r²SCAN predicts that a complex of Ge replacing Si and Be replacing Si in 4H-carborundum (remark: Be_Si–Ge_Si(+1) may not be converged; at or just beyond a band edge in HSE06) has a transition level ε(+/0) measured from the VBM of -0.14 eV.
r2SCAN + SOC gives AuSbF6 [Fm-3m] (remark: The undoped crystal's own electrons and holes change the coefficient by 10 μV/K or more up to 10²⁰ per cm³ at 600 K and up to 10²⁰ at 900 K, and the second set's often at heavier doping and lower temperature too. Those values, of which some even have their sign reversed, hang on the gap, and on giving electrons and holes the same relaxation time. r2SCAN usually makes a gap too narrow. HSE06 gives these bands a gap of 1.70 eV) a Seebeck coefficient at zero doping and 300 K with 1/τ(E) ∝ DOS(E) of -697 μV/K, a Seebeck coefficient at zero doping and 600 K with 1/τ(E) ∝ DOS(E) of -339 μV/K and a Seebeck coefficient at zero doping and 900 K with 1/τ(E) ∝ DOS(E) of -231 μV/K.